Computed values

BaEu$_{2}$PdO$_{5}$ (P4/mbm), temp. 300 K | DFT-r2SCAN | κ$_{L}$: 2.2 W/m-K | isotopically pure κ$_{ph}$: 2.2 W/m-K | κ$_{L}$ at 100 nm grain size: 1.9 W/m-K | lattice contribution to the thermal diffusivity: 0.90 mm²/s | volumetric heat capacity at constant volume: 2.46 MJ/(m³ K) | anharmonic phonon line width in % of frequency (heat-capacity-weighted average): 3.6
Cs2RbTiCl6 (C2/m) | r2SCAN+U+rVV10 | normalized first moment of the occupied Cl 3p projected density of states about the VBM: -2.89 eV
columbite-type zinc metavanadate, point defect Va$_{Zn}$ | DFT-HSE06 | E(4+/3+) - E$_{VBM}$: 0.18 eV | E$_{CBM}$ - E(4+/3+): 3.32 eV | E(3+/2+) - E$_{VBM}$: 0.66 eV | E$_{CBM}$ - E(3+/2+): 2.84 eV | E(2+/2−) - E$_{VBM}$: 1.40 eV | E$_{CBM}$ - E(2+/2−): 2.11 eV
Ag$_{2}$SiTeO$_{6}$ (R3) | DFT-PBEsol | frequency of the lowest Γ-point optical mode (negative values denote imaginary frequencies): 76.81 cm-1
CoCu5 (P4/mmm) | DFT-HSE06 | total magnetic moment per atom: 0.35 μB per atom
Rb$_{2}$SnH$_{6}$ (P$\bar{3}$m1), same cell size and shape as K$_{2}$SnH$_{6}$ | MACE-MPA-0 (machine-learned potential) | frequency of the lowest Γ-point optical mode (negative values denote imaginary frequencies): 73.78 cm-1
Mg$_{2}$TiTa$_{2}$N$_{6}$ (C2/m) | DFT-r2SCAN | enthalpy of formation: -1.31 eV per atom
AgAl (P21/m) | DFT-PBEsol | D(E) averaged from about 0.4 eV below to about 0.4 eV above E$_{F}$: 0.235 states/eV per atom
Nd2Be2SiO7 (P-421m) | DFT-r2SCAN | max. longitudinal piezo coefficient e: 0.46 C/m2 | maximum longitudinal piezoelectric coefficient d$_{33}$*: 2.6 pC/N | largest shear piezoelectric modulus d: 4.7 pC/N | absolute hydrostatic piezoelectric constant d$_{h}$: 0.0 pC/N | largest longitudinal open-circuit electric field per unit uniaxial stress: 27.9 mV m/N | square of the maximum thickness-mode electromechanical coupling factor: 0.8 %
RhPTe (P2$_{1}$3) | DFT-r2SCAN | m$_{e}$*: 1.76 m_0
Ba3In2P4 (Pnnm), at 600 K | r2SCAN+rVV10 | median mean free path of heat carriers: 22 nm | median phonon group velocity (heat-carrying modes): 2.0 km/s | median lifetime of heat-carrying phonons: 10 ps
Ag$_{2}$Zn$_{3}$Al$_{3}$ (R32) | r2SCAN+SOC | enthalpy of formation: 0.01 eV per atom